{"formula": "orthorhombic PbVO3Cl", "sg": "Pnma, No. 62", "xc": "r2SCAN+rVV10", "maximum phonon frequency [cm^-1]": 1012, "maximum ωLO(Γ) [cm^-1]": 1012, "average phonon wavenumber [cm^-1]": 316, "θD (from mean phonon frequency) [K]": 607, "largest phonon DOS gap [cm^-1]": 198, "zero-point energy (ZPE) [meV/atom]": 58.8}
{"formula": "hexagonal LaGaSi", "sg": "P-6m2, No. 187", "xc": "HSE06", "DOS within ~0.2 eV of EF [states/eV per atom]": 0.210, "Fermi-surface average of vF [10⁵ m/s]": 4.853}
{"formula": "triclinic AgCuCdSnSeS3", "sg": "P1, No. 1", "case": "(010)-plane biaxial strain: -3%", "xc": "r2SCAN", "unit-cell parameter a [Å]": 5.470, "b [Å]": 5.849, "unit cell dimension c [Å]": 6.898, "ρ [g cm⁻³]": 5.209, "average distance from each atom to its closest neighbor [Å]": 2.387, "shortest bond length from Sn to its first coordination sphere [Å]": 2.430}
{"formula": "double perovskite La2MgTiO6", "case": "electrons as charge carriers", "xc": "HSE06 with spin–orbit coupling", "Seebeck coefficient (1e+18 cm⁻³ doping, 900 K) [μV/K]": -824, "Seebeck coefficient (1e+19 cm⁻³ doping, 900 K) [μV/K]": -626, "Seebeck coefficient (1e+20 cm⁻³ doping, 900 K) [μV/K]": -428, "Seebeck coefficient (1e+21 cm⁻³ doping, 900 K) [μV/K]": -233}
{"formula": "monoclinic MnIr5", "sg": "C2/m, No. 12", "xc": "r2SCAN", "shear modulus [GPa]": 192, "Young's modulus (Y) [GPa]": 478}
{"formula": "orthorhombic Y2SiO4S", "sg": "Pbcm, No. 57", "xc": "r2SCAN", "root-mean-square displacement of oxygen atoms along a at 298 K [Å]": 0.075, "RMS atomic displacement (O, b axis, 298 K) [Å]": 0.076, "root-mean-square displacement of oxygen along the c axis at 298 K [Å]": 0.077, "root-mean-square displacement of sulfur atoms along a at 298 K [Å]": 0.093, "RMS atomic displacement (S, b axis, 298 K) [Å]": 0.103, "root-mean-square displacement of sulfur along the c axis at 298 K [Å]": 0.079}
{"formula": "C14 Laves phase SmRu2", "xc": "r2SCAN", "spin wave (SW) bandwidth WSW [meV]": 348}
{"formula": "orthorhombic LaZrNO2", "sg": "Pmma, No. 51", "case": "in the unit cell of LaTiNO2", "xc": "PBEsol", "electron effective mass [m_0]": 0.46}
{"formula": "monoclinic Sc2Li", "sg": "P21/m, No. 11", "xc": "SevenNet-l3i5 (machine-learned potential)", "frequency of the highest optical mode at Γ in the computed cell [cm^-1]": 339.4}
{"formula": "Mn2ZnAs2", "sg": "P-3m1", "xc": "HSEsol", "remark": "in its own antiferromagnetic order", "net magnetic moment μ [μB per atom]": 0.00}
{"formula": "tetragonal Nb5MoSn2", "sg": "P-4m2, No. 115", "case": "(001)-plane biaxial strain: -2%", "xc": "r2SCAN", "unit-cell parameter a [Å]": 5.151, "unit cell dimension c [Å]": 5.354, "ρ [g cm⁻³]": 9.327, "average distance from each atom to its closest neighbor [Å]": 2.652, "shortest bond length from Nb to its first coordination sphere [Å]": 2.519, "maximum distance from Nb to its first-shell neighbors [Å]": 3.275}
{"formula": "tetragonal RaGd2PtO5", "sg": "P4/mbm, No. 127", "xc": "r2SCAN", "magnitude of ms(Gd) with SOC [Bohr magnetons]": 6.82}
{"formula": "Sc4SbTe3", "sg": "Pmm2", "xc": "PBEsol", "DOS within ~0.2 eV of EF [states/eV per atom]": 0.642, "shear modulus (VRH average) [GPa]": 39.67, "isotropic Young's modulus in the Voigt–Reuss–Hill (VRH) scheme [GPa]": 100.2, "νH": 0.262, "polycrystalline longitudinal sound velocity [km/s]": 4.634, "polycrystalline transverse sound velocity [km/s]": 2.631}
{"formula": "monoclinic Sr2Ge3O8", "sg": "C2/m, No. 12", "case": "v(Ge), 4h position, fractional coordinates 0, 0.26, 0.5, optimal growth conditions for forming this defect", "xc": "r2SCAN with HSE06 band edges", "defect formation energy at the valence band maximum (q = +2) [eV]": 3.60, "defect formation energy at the valence band maximum (q = +1) [eV]": 4.19, "defect formation energy at the valence band maximum (q = 0) [eV]": 5.47, "defect formation energy at the valence band maximum (q = -1) [eV]": 7.29, "defect formation energy at the valence band maximum (q = -3) [eV]": 11.82, "defect formation energy at the valence band maximum (q = -4) [eV]": 15.00}
{"formula": "A15 Nb3Si", "sg": "Pm-3n, No. 223", "case": "S(i)", "xc": "r2SCAN", "excess volume of the cell with one added S atom over the pristine cell [Å^3]": 18.8, "change in total magnetization of the cell upon insertion of one S atom [Bohr magnetons]": 0.00}
{"formula": "MgScCrS4", "sg": "Imma", "xc": "r2SCAN", "elastic constant C44 [GPa]": 39.3, "elastic constant C55 [GPa]": 41.9, "elastic constant C66 [GPa]": 18.9}
{"formula": "Ca2PdZn16", "sg": "R3m", "xc": "r2SCAN", "volume [Å³ per atom]": 15.8}
{"formula": "cubic zinc selenide (110)/tetragonal silver zinc tin sulfide (103) heterojunction, lattice match 3", "xc": "r2SCAN+rVV10 with HSE06 band edges", "valence band offset ΔEv (positive if lower in Ag2ZnSnS4) [eV]": -0.177, "conduction band offset ΔEc (positive if lower in Ag2ZnSnS4) [eV]": 0.840}
{"formula": "HfZr2SSe3Te2", "sg": "Cm", "xc": "HSE06+D3(BJ)", "theoretical Eg [eV]": 0.35}
{"formula": "cubic PdP3", "sg": "Im-3, No. 204", "xc": "r2SCAN", "SC transition temperature (mu star = 0.10) [K]": 9.0, "SC transition temperature (mu star = 0.16) [K]": 4.2}
{"formula": "tetragonal Hf3Ni4Sb4", "sg": "I-42m, No. 121", "case": "(100) face, top layer 2 Ni, then Hf3Sb4", "xc": "r2SCAN", "E_vac − EF [eV]": 3.85}
{"formula": "monoclinic CsCrMoF6", "sg": "C2/c, No. 15", "xc": "r2SCAN+U", "formation enthalpy [eV atom⁻¹]": -2.81}
{"formula": "tetragonal LaPdPtGe2", "sg": "P4/nmm, No. 129", "xc": "r2SCAN", "ε2 at 3 eV excluding the intraband (Drude) term": 7.8, "ε2 at 5 eV excluding the intraband (Drude) term": 8.0}
{"formula": "rhombohedral Ba3Pd7Sn2", "sg": "R-3m, No. 166", "xc": "r2SCAN", "density of states at the Fermi level [per eV per atom]": 0.38}
{"formula": "orthorhombic C18H12B2O4", "sg": "P21212, No. 18", "xc": "r2SCAN+rVV10", "average Bader volume of C [Å^3]": 10.8, "average Bader volume of H [Å^3]": 6.7, "average Bader volume of B [Å^3]": 2.2, "average Bader volume of O [Å^3]": 16.3}
{"formula": "orthorhombic Rb2PdIBr3", "sg": "Amm2, No. 38", "xc": "HSE06", "theoretical Eg [eV]": 2.16}
{"formula": "Zn4P6N12S", "sg": "I-43m", "case": "N on S's site", "xc": "DD-RSH-CAM", "transition level ε(0/-) measured from the VBM [eV]": 2.29, "transition level ε(0/-) measured down from the CBM [eV]": 4.56}
{"formula": "tetragonal LaTcO5", "sg": "P4/nmm, No. 129", "xc": "r2SCAN with independent particles and HSE06's gap", "Abbe's number": 9.9, "spread of the absorption onset energy E_onset between polarisations [eV]": 0.05, "electronic contribution to the relative permittivity at the independent-particle level": 4.33, "photovoltaic efficiency limit for an absorber thickness of 500 nm [%]": 2.7, "α(589 nm) [per μm]": 0.00}
{"formula": "monoclinic LaInGeS4", "sg": "P21, No. 4", "xc": "r2SCAN+rVV10 and r2SCAN", "remark": "signs depend on the cell's orientation", "piezoelectric strain constant d34 [pC/N]": -0.3, "piezoelectric strain constant d36 [pC/N]": -7.5}
{"formula": "monoclinic CsAg(NO3)2", "sg": "C2/m, No. 12", "xc": "r2SCAN shifted to the HSE06 gap", "refractive index nb at 589 nm": 1.63, "refractive index along c* at a wavelength of 589 nm": 1.65, "na(589 nm)": 1.78}
{"formula": "tetragonal CoRh4Ni2Cu", "sg": "P4mm, No. 99", "xc": "r2SCAN", "net magnetic moment μ [μB per atom]": 0.94}
{"formula": "Sr3PbS4", "sg": "Pm-3m", "xc": "PBEsol", "electron effective mass [m_0]": 0.18}